Calculated properties

MS2 run on NbRuBa2O6 (P4/mmm) finished: conventional cell volume (Z = 1) = 134.7 Å³
HSE06+D3 run on SnHgAg2TeSe3 (Cm) finished: conventional cell volume = 449.1 Å³, number of atoms in the cell = 16
SevenNet-0 (machine-learned potential) run on Ni4PdCoFe2 (Pmmm) finished: conventional cell volume = 93.65 Å³, number of atoms in the cell = 8
DFT (r2SCAN) run on Rh3Co2V3 (Immm) finished: conventional cell volume (Z = 2) = 205.1 Å³
DFT (r2SCAN) run on Co5Mn (P-62m) finished: conventional cell volume (Z = 1) = 67.50 Å³
SevenNet-l3i5 (machine-learned potential) run on AlGaSb2 (R3m) finished: conventional cell volume (hexagonal axes) = 359.4 Å³, number of formula units Z = 3
r2SCAN+D3(BJ) run on GaS (R-3m) finished: conventional cell volume (hexagonal axes, 12 atoms) = 258.0 Å³
DFT (LDA) run on Zr2S3Se (P3m1) finished: conventional cell volume = 131.0 Å³, number of formula units Z = 1